DFT results

| Crystal | Functional | Valence band offset Ev(InSb) − Ev(BaTiO3) [eV] | Conduction band offset Ec(InSb) − Ec(BaTiO3) [eV] |
|---|---|---|---|
| F-43m InSb(110) on R3m BaTiO3(11-20) | r2SCAN+rVV10 with HSE06 band edges | 3.13 | -0.45 |